Computed values

We ran MACE-MPA-0+D3(BJ) (machine-learned potential) on BeHg3SeTe3 [Amm2] and found that its unit cell volume (16 atoms) is 482.0 Å³ and its volume per atom is 30.12 Å³.
We ran r²SCAN on AgInMoO5 [C2/c] and found that its unit cell volume (Z = 4) is 477.4 Å³ and its volume per atom is 14.92 Å³.
When Hf1 Pt1 Se4 [P-3m1, no. 164] is calculated with PBE+D3(BJ), the unit cell volume (12 atoms) is 267.1 Å³.
When TaCuRhZn [I-4m2] is calculated with r²SCAN, the unit cell volume (8 atoms) is 113.6 Å³.
When Ta4 V9 [R-3m, no. 166] is calculated with r²SCAN, the unit cell volume (hexagonal axes, Z = 3) is 583.0 Å³.
When B1 Cl2 N1 Sr1 [R3m, no. 160] is calculated with r2SCAN+rVV10, the unit cell volume (hexagonal axes, Z = 12) is 1290 Å³ and the volume per atom is 21.50 Å³.
When ZrO2 [P3] is calculated with r²SCAN, the unit cell volume (21 atoms) is 221.1 Å³.
We ran GGA-PBE on Ge2 O6 Ti1 [C222, no. 21] and found that its unit cell volume (Z = 2) is 325.9 Å³.
When SrPdSb2O6 [R3] is calculated with GGA-PBEsol (remark: doubtful: two programs disagree under PBEsol), the unit cell volume (hexagonal axes, 30 atoms) is 434.4 Å³.
When Au1 Ga1 Zr1 [Pnma, no. 62] is calculated with r²SCAN, the unit cell volume (12 atoms) is 216.3 Å³ and the volume per atom is 18.02 Å³.
When Al2 Cd1 W1 [I4/mmm, no. 139] is calculated with optB88-vdW, the unit cell volume is 133.8 Å³, the number of atoms in the cell is 8 and the volume per atom is 16.73 Å³.
We ran PET-OMAD-S (machine-learned potential) on Br6 Pb1 Rb1 Tl1 [P312, no. 149] and found that its unit cell volume is 352.6 Å³ and its number of atoms in the cell is 9.
We ran GGA-PBEsol on S2 Se4 Te1 Zn7 [Cm, no. 8] and found that its unit cell volume (Z = 2) is 619.5 Å³.
We ran WC on Au1 Cl4 Ga1 [I-4, no. 82] and found that its unit cell volume (12 atoms) is 321.8 Å³ and its volume per atom is 26.82 Å³.
We ran r²SCAN on Pd1 V5 [Cmmm, no. 65] and found that its unit cell volume (Z = 2) is 161.7 Å³.
When Ge1 Ta1 [I-4m2, no. 119] is calculated with SevenNet-0 (machine-learned potential), the unit cell volume (4 atoms) is 71.82 Å³.
We ran rev-vdW-DF2 on Br1 Sb1 Se1 [Pnma, no. 62] and found that its unit cell volume (12 atoms) is 346.8 Å³.
When C4 O2 Se4 [P21/c, no. 14] is calculated with r2SCAN+D3(BJ)-ATM, the unit cell volume is 384.7 Å³ and the number of formula units Z is 2.
We ran PBE+D3 on Ag1 Cu1 O1 [Cmme, no. 67] and found that its unit cell volume (Z = 4) is 187.4 Å³.
When ordered Sn0.25Si0.25Ge0.5O2 [P2, no. 3] is calculated with SevenNet-l3i5 (machine-learned potential), the unit cell volume (12 atoms) is 117.1 Å³.
When ScGaO3 [Pm-3m] is calculated with r²SCAN, the unit cell volume is 52.25 Å³ and the number of formula units Z is 1.
We ran r²SCAN on Eu1 O8 P2 Zr1 [C2/m, no. 12] and found that its unit cell volume (Z = 2) is 333.4 Å³.
When wurtzite-derived ZnTiN2 is calculated with r²SCAN, the unit cell volume is 191.7 Å³, the number of atoms in the cell is 16 and the volume per atom is 11.98 Å³.
We ran r²SCAN on VRuPd [P4/nmm] and found that its unit cell volume is 83.88 Å³, its number of formula units Z is 2 and its volume per atom is 13.98 Å³.
We ran SCAN+rVV10 on NbNiPd [I4mm] and found that its unit cell volume is 85.49 Å³ and its number of formula units Z is 2.
When Ba2SrCaSe3S [Pm] is calculated with r²SCAN, the unit cell volume is 252.8 Å³ and the number of formula units Z is 1.
When Ag2 Cu7 [C2/m, no. 12] is calculated with MACE-MPA-0 (machine-learned potential), the unit cell volume is 241.8 Å³ and the number of atoms in the cell is 18.
When LaSc3N4 [P-6m2] is calculated with MS2, the unit cell volume (Z = 1) is 125.5 Å³ and the volume per atom is 15.68 Å³.
We ran r²SCAN on B4 Si2 Ti4 Zn1 [Cmmm, no. 65] and found that its unit cell volume is 249.5 Å³ and its number of atoms in the cell is 22.
We ran r²SCAN on Al2 Cr3 Mn1 [P4mm, no. 99] and found that its unit cell volume (6 atoms) is 72.41 Å³.
When Ba1 Bi1 O6 Sr1 Ta1 [Pc, no. 7] is calculated with HSE, the unit cell volume is 306.0 Å³, the number of formula units Z is 2 and the volume per atom is 15.30 Å³.
We ran GGA-PBEsol on Cd2 Hg1 Se2 Te1 [P3m1, no. 156] and found that its unit cell volume is 182.1 Å³ and its number of atoms in the cell is 6.